Computed values

RhNbO4 (rhodium niobium oxide) [P-1], gap: HSE06, wavelength: 589, thickness: 500 / an independent-particle absorption spectrum (r2SCAN, shifted to HSE06's gap) / theoretical optical absorption edge minus bandgap 0.15 eV / difference in optical absorption threshold between polarizations 0.11 eV / absorption coefficient at 589 nm 13.43 per μm / maximum theoretical power conversion efficiency (PCE) of a solar absorber layer 500 nm thick 24.8 % / 589 nm refractive index 3.34 / Δn at 589 nm 0.334
Tm-Pt-In compound TmPtIn [P-62m] / GGA-PBE / density 12.35 g/cm3 / formation energy with respect to competing phases -69 meV/atom / total DOS at the Fermi energy 0.76 per eV per atom
Ti-Ta-Al compound TiTaAl6 [P4/mmm] / r²SCAN / density 5.18 g/cm3 / formation energy with respect to competing phases 2 meV/atom / cohesive energy Ec 4.68 eV per atom / total DOS at the Fermi energy 0.25 per eV per atom
NiAsP [Cc] / r2SCAN+rVV10 / formation enthalpy -0.28 eV per atom
ceria (CeO2) [Fm-3m], at 2.5 GPa / PBE0 / theoretical bandgap 4.40 eV [measured: CeO2 (cubic, Fm-3m) at ambient pressure: band gap = 3.2 eV]
Ge3N4, (0001) film, about 8 Å thick / GGA-PBE / theoretical lowest direct bandgap 0.700 eV
Mg-Ir compound Mg2Ir [Pnma] / r²SCAN / density 8.20 g/cm3 / cohesive energy Ec 3.84 eV per atom / total DOS at the Fermi energy 0.38 per eV per atom
ordered Ga0.5In0.5N [P-4m2] / GGA-PBEsol / elastic stiffness constant C33 220.0 GPa / elastic stiffness constant C44 104.9 GPa / Poisson's ratio νH in the Hill approximation 0.298 / Vickers hardness (empirical model) 11.16 GPa / aggregate compressional wave velocity VP 6.228 km s⁻¹ / polycrystalline transverse sound velocity 3.340 km s⁻¹
CuVO3 [Fmmm] / r2SCAN, of the electrons alone / optical anisotropy Δn 0.207 / optical refractive index 2.356
HfTaC (hafnium tantalum carbide) [R3m] / GGA-PBEsol / bulk elastic modulus 197 GPa
LaO6PbSb [P312] / r²SCAN / magnetic moment 0.00 Bohr magnetons per atom
Cd2Cl3 (cadmium chloride) [C2/m] / r2SCAN+rVV10 (remark: without LO-TO splitting) / top zone-centre optical mode 252 cm-1